Calculated properties

crystal  space group  case  method  remark  result
trigonal NaCaInF6  P3  -  GGA-PBEsol  -  formation enthalpy -3.04 eV atom⁻¹
β-TeO3  -  -4.5% biaxial strain parallel to (11-20), zero out-of-plane strain  HSE  -  calculated lowest direct band-gap energy E_dir 3.665 eV
TaB (010) on Ba2ZnAs2 (010)  -  -  r2SCAN+rVV10  this method failed a lab check: work of separation  work of separation (WoS) 1.57 J m-2
rhombohedral SrBiMnFeO6  R3  -  r2SCAN+U  -  fully spin-polarised energy range at the top of the valence band 0.27 eV; spin splitting between the conduction band edges 0.41 eV
hexagonal IrAl2  P-62m  -  MACE-MPA-0 (machine-learned potential)  -  lowest Γ-point phonon frequency excluding acoustic modes (imaginary reported as negative) 68.07 1/cm
tetragonal YAuAl3  I4mm  -  r²SCAN  -  ωp 4.28 eV; Fermi velocity vF (rms) 7.57 ×10⁵ m/s; bulk resistivity × electron mean free path 21.8 ×10⁻¹⁶ Ω m²; minimum plasma energy ħω_p 3.53 eV; Drude plasma energy (maximum over directions) 4.61 eV; product of bulk resistivity and mean free path (ρ0λ) along the optimal axis 20.1 ×10⁻¹⁶ Ω m²
trigonal Na2CdTeS  P3m1  at 300 kelvin  r2SCAN+rVV10  -  lattice component of thermal conductivity (κl) 1.2 W/(m K); lattice thermal conductivity κ_pure of isotopically pure material 1.2 W/(m K); phonon thermal conductivity for a grain size of 100 nm 0.94 W/(m K); thermal diffusivity of the lattice 0.76 mm²/s; constant-volume volumetric heat capacity ρc_v 1.53 MJ/(m³ K); heat-capacity-weighted phonon–phonon linewidth in per cent of frequency 5.2
monoclinic Ag3Ni2RhO6  C2/m  -  HSE  -  calculated Eg 0.00 eV
monoclinic Tc2O3Cl4  C2/m  -  r2SCAN+rVV10  -  net magnetization 0.00 μ_B/atom
monoclinic SrFe4Am3O12  Pm  -  r2SCAN+U  -  average volume per atom 11.8 Å³ per atom
LaEuRu4Si4  P4/mmm  99Ru Mössbauer spectrum  r²SCAN  -  Ru Mössbauer shift δ (w.r.t. Ru metal) -0.30 mm/s; e²qQ for Ru 0.53 mm/s; electric field gradient Vzz at Ru 6.83 ×10²¹ V/m²; electric field gradient asymmetry η at the ruthenium nucleus 0.07
Yb3Si5/Ge (111) interface  -  -  r2SCAN with HSE06 band edges  -  electron injection barrier 0.46 eV; hole injection barrier 0.20 eV
Sc2O3  R-3c  interstitial F  r2SCAN, against HSE06's band edges  -  donor ionization energy 4.01 eV; defect acceptor level above the valence band edge 2.02 eV; depth of the deepest CTL from the closest band edge 2.02 eV
cubic MgO  Fm-3m  Ti-F pair (Ti_Mg–F_O)  HSE  shallow levels aren't counted  most positive stable net charge 3 e; lowest stable q 0 e
SrRuGa3  C2/m  -  r²SCAN  -  abs. cross section per particle volume (small sphere in water, 400–700 nm) 11 μm²/μm³; abs. cross section per particle volume (small sphere in water, 700–1350 nm) 3.2 μm²/μm³
orthorhombic BaZn2Sb2  Pnma  at 300 kelvin  r2SCAN+rVV10  -  frequency at which the normalised accumulated lattice thermal conductivity for 100 nm crystallites reaches 50% 46 1/cm; frequency at which the normalised accumulated lattice thermal conductivity for 100 nm crystallites reaches 90% 97 1/cm
tetragonal MgRh4Zn2In  P4/mmm  -  r²SCAN  -  elastic stiffness C11 285 GPa; elastic stiffness C12 89.9 GPa; elastic stiffness C13 133 GPa; elastic stiffness C33 246 GPa; elastic stiffness C44 96.1 GPa; elastic stiffness C66 54.6 GPa
orthorhombic Cu2Au6Al  Fmmm  -  r²SCAN  -  DOS at EF with SOC 0.30 per eV per atom
monoclinic MoP3O9  Cc  -  r2SCAN+U  -  elastic stiffness C11 106 GPa; elastic stiffness C12 35.3 GPa; elastic stiffness C13 20.8 GPa; elastic stiffness C22 108 GPa; elastic stiffness C23 43.0 GPa; elastic stiffness C33 73.7 GPa
Ba6HfO8  Fm-3m  at 1 GPa  GGA-PBEsol  -  ε(0) 25.0
Mg(0001) on MgO(001) (rock salt structure)  -  -  r2SCAN+rVV10  this method failed a lab check: a work of adhesion's change between two substrates  interfacial cleavage energy 0.430 J m-2; Wad (capped at 2γ_metal) 0.431 J m-2; equilibrium wetting angle θeq 110 deg
tetragonal K2PtCl4  P4/mmm  at 300 kelvin  r2SCAN+rVV10  -  lattice thermal conductivity along the a axis 1.0 W/(m K); LTC along the b-axis 1.0 W/(m K); phonon thermal conductivity parallel to c 0.83 W/(m K)
orthorhombic KAuSe  Cmcm  conduction-band electrons  HSE06 + SOC  -  thermoelectric power (TEP) at 900 K with doping of 1e+18 per cubic centimetre -601 μV/K; thermoelectric power (TEP) at 900 K with doping of 1e+19 per cubic centimetre -404 μV/K; thermoelectric power (TEP) at 900 K with doping of 1e+20 per cubic centimetre -218 μV/K; thermoelectric power (TEP) at 900 K with doping of 1e+21 per cubic centimetre -108 μV/K
cubic Pa7Te  Fm-3m  -  r²SCAN  -  5p orbital population per Te atom (occupied states) 3.5; mean energy of the filled tellurium 5p states measured from the Fermi level -4.84 eV
Mg2CoH5  P4/nmm  -  r2SCAN + SOC  The undoped crystal's own electrons and holes change the coefficient by 10 μV/K or more up to 10¹⁹ per cm³ at 600 K and up to 10²⁰ at 900 K, and the second set's often at heavier doping and lower temperature too. Those values, of which some even have their sign reversed, hang on the gap, and on giving electrons and holes the same relaxation time. r2SCAN usually makes a gap too narrow. HSE06 gives these bands a gap of 1.32 eV  intrinsic thermopower at 300 K with a scattering rate proportional to the density of states -607 μV/K; intrinsic thermopower at 600 K with a scattering rate proportional to the density of states -331 μV/K; intrinsic thermopower at 900 K with a scattering rate proportional to the density of states -244 μV/K
orthorhombic MgCr2O6  Amm2  -  r2SCAN+U and HSE06  -  electronic contribution to the dielectric constant 3.28; ionic dielectric constant ε_ion 2.60; refr. index 1.81; linear birefringence 0.463; sub-gap reflectivity R 0.083; electronic contribution to the polarizability 13.5 Å³ per formula unit
ZrV3  P4/nmm  -  r²SCAN  -  average volume per atom 15.9 Å³ per atom
TlTbP2Se6  P21  -  r2SCAN+rVV10  -  CBM effective mass 1.40 m_e
orthorhombic BaLaAlO4  P212121  hole transport  HSE06 + SOC  -  peak relaxation-time-normalized power factor at 300 K 15 ×10¹⁰ W/(m K² s); peak relaxation-time-normalized power factor at 600 K 21 ×10¹⁰ W/(m K² s); peak relaxation-time-normalized power factor at 900 K 24 ×10¹⁰ W/(m K² s)
tetragonal TlNdMo2O8  P4/nnc  -  r²SCAN  -  highest lattice vibrational frequency 939 1/cm; mean vibrational frequency 346 1/cm; Debye temperature from the first moment of the phonon density of states 664 K; largest phonon band gap 386 1/cm; ZPVE 64.3 meV atom⁻¹; isochoric specific heat capacity (298 K) 0.344 kJ/(kg K)
hexagonal ScCu3Ga2  P63/mmc  -  r²SCAN  -  formation enthalpy -0.32 eV atom⁻¹
Y3Mg3Pd2Al  P-62m  -  r²SCAN  -  position of the reflectivity dip 430 nm; reflectance at the dip 50 %